DFT results

hybrid DFT (HSE06) predicts that barium stannate [#166] has a formation energy of -2.15 eV/atom. DFT (r2SCAN) predicts that Th35N36 [#123] has a formation energy of -1.70 eV/atom. r²SCAN+rVV10 predicts that GeTeCl2 [#11] has a formation energy of -0.65 eV/atom. DFT (r2SCAN) gives barium zirconium silicate [#188] a formation energy of -3.29 eV/atom. rev-vdW-DF2 predicts that VPt2S3Se3 [Cm] has a formation energy of -0.51 eV/atom. DFT-PBEsol predicts that Mg4S2SeTe [#8] has a formation energy of -1.22 eV/atom. optB86b-vdW gives ScBe2C2 [#164] a formation energy of -0.36 eV/atom. DFT (r2SCAN) predicts that Zr4PtCu [Cmmm] has a formation energy of -0.45 eV/atom. DFT (r2SCAN) predicts that Pd20In4B3 [P-3m1] has a formation energy of -0.41 eV/atom. DFT (r2SCAN) predicts that Sr5Mg19Ge12 [#189] has a formation energy of -0.47 eV/atom. DFT (r2SCAN) gives Sr3La [#194] a formation energy of 0.10 eV/atom. r²SCAN+U predicts that CuFeSc2O6 [#59] has a formation energy of -2.52 eV/atom. r²SCAN+rVV10 predicts that ordered GeSe0.8S0.2 [#12] has a formation energy of -0.25 eV/atom. hybrid DFT (HSE06) gives Fe4Ga3Ge [#146] (remark: doubtful: it includes the strain energy of another functional's geometry) a formation energy of 0.11 eV/atom. DFT (r2SCAN) gives Sc12TiIn3 [#123] a formation energy of -0.24 eV/atom. r²SCAN+U predicts that Na3MnF6 [P21/c] has a formation energy of -2.95 eV/atom.